Simulation summary

Formula	Space group	Case	Functional	Remark	Result
ScRhIn5	P4/mmm	-	DFT (r2SCAN)	-	resistivity from phonons at 300 K (in the basal plane) 13.56 μΩ cm; resistivity from phonons at 300 K (along c) 20.59 μΩ cm; electron-phonon coupling constant λ 0.285; electrons' mean free path at 300 K 11.86 nm
Zr2O	P-31m	-	DFT (r2SCAN)	-	resistivity from phonons at 300 K (in the basal plane) 69.28 μΩ cm; resistivity from phonons at 300 K (along c) 26.79 μΩ cm; electron-phonon coupling constant λ 0.236; electrons' mean free path at 300 K 6.541 nm
AgLaSn	I4/mmm	-	DFT (r2SCAN)	-	resistivity from phonons at 300 K (in the basal plane) 164.8 μΩ cm; resistivity from phonons at 300 K (along c) 136.7 μΩ cm; electron-phonon coupling constant λ 1.650; electrons' mean free path at 300 K 1.557 nm
ScB2C2	I4/mcm	-	DFT (r2SCAN)	-	resistivity from phonons at 300 K (in the basal plane) 20.87 μΩ cm; resistivity from phonons at 300 K (along c) 19.48 μΩ cm; electron-phonon coupling constant λ 0.598; electrons' mean free path at 300 K 6.637 nm
Ag3Cu	P6_3/mmc	at the lattice parameters of Pt3Cu	DFT-PBEsol	-	resistivity from phonons at 300 K (in the basal plane) 2.485 μΩ cm; resistivity from phonons at 300 K (along c) 1.863 μΩ cm; electron-phonon coupling constant λ 0.153; electrons' mean free path at 300 K 39.45 nm
Ru2AuAl3	P4/mmm	at the lattice parameters of Ru2CuAl3	DFT-PBEsol	-	resistivity from phonons at 300 K (in the basal plane) 4.894 μΩ cm; resistivity from phonons at 300 K (along c) 6.859 μΩ cm; electrons' mean free path at 300 K 30.67 nm
MgLa2InN	P4/mmm	-	DFT (r2SCAN)	doubtful	resistivity from phonons at 300 K (in the basal plane) 67.43 μΩ cm; resistivity from phonons at 300 K (along c) 44.41 μΩ cm; electron-phonon coupling constant λ 0.254; electrons' mean free path at 300 K 9.920 nm
PdNiSi	P4/nmm	at the lattice parameters of PdNiGe	DFT (r2SCAN)	-	resistivity from phonons at 300 K (in the basal plane) 12.88 μΩ cm; resistivity from phonons at 300 K (along c) 13.34 μΩ cm; electron-phonon coupling constant λ 0.146; electrons' mean free path at 300 K 22.93 nm
SrAgP	P-6m2	-	DFT-PBEsol	doubtful: two programs disagree under PBEsol	resistivity from phonons at 300 K (in the basal plane) 92.61 μΩ cm
YTaGa	P4/nmm	-	DFT (r2SCAN)	-	resistivity from phonons at 300 K (in the basal plane) 17.06 μΩ cm; resistivity from phonons at 300 K (along c) 267.8 μΩ cm; electron-phonon coupling constant λ 0.225; electrons' mean free path at 300 K 9.215 nm
HfScB4	P6/mmm	1 + 1 superlattice	DFT (r2SCAN)	-	resistivity from phonons at 300 K (in the basal plane) 7.176 μΩ cm; electron-phonon coupling constant λ 0.269; electrons' mean free path at 300 K 17.76 nm
Y3RuNi2	P4/mmm	at the lattice parameters of Y3RuAu2	DFT-PBEsol	-	resistivity from phonons at 300 K (in the basal plane) 23.27 μΩ cm; resistivity from phonons at 300 K (along c) 11.76 μΩ cm; electron-phonon coupling constant λ 0.254; electrons' mean free path at 300 K 8.836 nm
TiW3	P4/mmm	-	DFT-PBEsol	-	resistivity from phonons at 300 K (in the basal plane) 5.972 μΩ cm; resistivity from phonons at 300 K (along c) 6.756 μΩ cm; electron-phonon coupling constant λ 0.297; electrons' mean free path at 300 K 12.20 nm
V4InC2As	P-6m2	-	DFT (r2SCAN)	-	resistivity from phonons at 300 K (in the basal plane) 35.91 μΩ cm; resistivity from phonons at 300 K (along c) 96.23 μΩ cm; electron-phonon coupling constant λ 0.604; electrons' mean free path at 300 K 3.647 nm
Ag4Sc	I4/m	-	DFT (r2SCAN)	-	resistivity from phonons at 300 K (in the basal plane) 9.999 μΩ cm; resistivity from phonons at 300 K (along c) 9.551 μΩ cm; electron-phonon coupling constant λ 0.167; electrons' mean free path at 300 K 17.49 nm
CuAl5	I4/mcm	-	DFT (r2SCAN)	-	resistivity from phonons at 300 K (in the basal plane) 12.62 μΩ cm; resistivity from phonons at 300 K (along c) 9.947 μΩ cm; electron-phonon coupling constant λ 0.451; electrons' mean free path at 300 K 10.35 nm
Ir4RhAl5	P4/m	-	DFT (r2SCAN)	-	resistivity from phonons at 300 K (in the basal plane) 5.187 μΩ cm; resistivity from phonons at 300 K (along c) 6.218 μΩ cm; electron-phonon coupling constant λ 0.124; electrons' mean free path at 300 K 71.72 nm